| formula | symmetry | functional | Drude plasma energy ħω_p averaged over directions [eV] | in-plane Drude plasma frequency [eV] | unscreened plasma frequency along c [eV] | ρ_0λ averaged over transport directions [10⁻¹⁶ Ω m²] | ab-plane ρ × λ [10⁻¹⁶ Ω m²] | c-axis resistivity–mean free path product [10⁻¹⁶ Ω m²] |
|---|---|---|---|---|---|---|---|---|
| HfCuCd | P4/nmm | DFT (PBEsol) | 3.831 | 4.049 | 3.353 | 12.67 | 11.31 | 16.68 |